Computed values

CdBeS2 (space group Pmc21) / DFT (r2SCAN) (remark: signs depend on the cell's orientation) / piezoelectric constant e15: -0.15 C m⁻² / piezoelectric constant e24: -0.14 C m⁻² / piezoelectric constant e31: -0.12 C m⁻² / piezoelectric constant e32: -0.21 C m⁻² / piezoelectric constant e33: 0.23 C m⁻²
AsP2O7 (space group P1, no. 1) / DFT (r2SCAN) (remark: signs depend on the cell's orientation) / piezoelectric constant e31: 0.25 C m⁻² / piezoelectric constant e32: 0.21 C m⁻² / piezoelectric constant e33: 0.32 C m⁻² / piezoelectric constant e34: 0.21 C m⁻² / piezoelectric constant e35: 0.35 C m⁻² / piezoelectric constant e36: 0.00 C m⁻²
InGaCrF6 (space group C2, no. 5) / r2SCAN+U and HSE06 (remark: signs depend on the cell's orientation) / piezoelectric constant e34: 0.09 C m⁻² / piezoelectric constant e36: 0.10 C m⁻²
TiV3O8 (space group P1, no. 1) / r2SCAN+U and HSE06 (remark: signs depend on the cell's orientation) / piezoelectric constant e11: 0.14 C m⁻² / piezoelectric constant e12: 0.00 C m⁻² / piezoelectric constant e13: 0.08 C m⁻² / piezoelectric constant e14: 0.04 C m⁻² / piezoelectric constant e15: -0.08 C m⁻² / piezoelectric constant e16: -0.04 C m⁻²
CsMnP4O12 (space group P21) / r2SCAN+U and HSE06 (remark: signs depend on the cell's orientation) / piezoelectric constant e14: -0.13 C m⁻² / piezoelectric constant e16: -0.06 C m⁻² / piezoelectric constant e21: -0.03 C m⁻² / piezoelectric constant e22: -0.18 C m⁻² / piezoelectric constant e23: -0.08 C m⁻² / piezoelectric constant e25: -0.03 C m⁻²
cristobalite-type GeO2 (space group P41212, no. 92) / DFT (r2SCAN) (remark: signs depend on the cell's orientation) / piezoelectric constant e14: 0.02 C m⁻²
BaCuFeF7 (space group Cc, no. 9) / r2SCAN+U and HSE06 (remark: signs depend on the cell's orientation) / piezoelectric constant e11: -0.14 C m⁻² / piezoelectric constant e12: -0.15 C m⁻² / piezoelectric constant e13: -0.11 C m⁻² / piezoelectric constant e15: 0.06 C m⁻² / piezoelectric constant e24: 0.05 C m⁻² / piezoelectric constant e26: 0.06 C m⁻²
AgMgInSe3 (space group Cm, no. 8) / r2SCAN+rVV10 and r2SCAN (remark: signs depend on the cell's orientation) / piezoelectric constant e31: -0.05 C m⁻² / piezoelectric constant e32: 0.18 C m⁻² / piezoelectric constant e33: -0.17 C m⁻² / piezoelectric constant e35: -0.14 C m⁻²
BaGe6N8 (space group Imm2) / DFT (r2SCAN) (remark: signs depend on the cell's orientation) / piezoelectric constant e15: -0.29 C m⁻² / piezoelectric constant e24: 0.29 C m⁻² / piezoelectric constant e31: -0.68 C m⁻² / piezoelectric constant e32: 0.12 C m⁻² / piezoelectric constant e33: -0.72 C m⁻²
MnCr2Se2S2 (space group F-43m, no. 216) / r2SCAN and HSE06 (remark: signs depend on the cell's orientation) / piezoelectric constant e14: 0.02 C m⁻²
SrCaAl4O8 (space group Imm2) / DFT (r2SCAN) (remark: signs depend on the cell's orientation) / piezoelectric constant e15: -0.10 C m⁻² / piezoelectric constant e24: -0.15 C m⁻² / piezoelectric constant e31: -0.10 C m⁻² / piezoelectric constant e32: 0.23 C m⁻² / piezoelectric constant e33: -1.43 C m⁻²
BaSb2B2O7 (space group R32, no. 155) / DFT (r2SCAN) (remark: signs depend on the cell's orientation) / piezoelectric constant e11: 0.07 C m⁻² / piezoelectric constant e14: -0.25 C m⁻²
MgHfV2O6 (space group P1) / r2SCAN+U and HSE06 (remark: signs depend on the cell's orientation) / piezoelectric constant e11: -0.15 C m⁻² / piezoelectric constant e12: 0.04 C m⁻² / piezoelectric constant e13: 0.12 C m⁻² / piezoelectric constant e14: 0.42 C m⁻² / piezoelectric constant e15: 0.25 C m⁻² / piezoelectric constant e16: 0.23 C m⁻²
LaZnFeSnO6 (space group Pc, no. 7) / r2SCAN+U and HSE06 (remark: signs depend on the cell's orientation) / piezoelectric constant e31: 0.06 C m⁻² / piezoelectric constant e32: 0.26 C m⁻² / piezoelectric constant e33: 0.20 C m⁻² / piezoelectric constant e35: -0.03 C m⁻²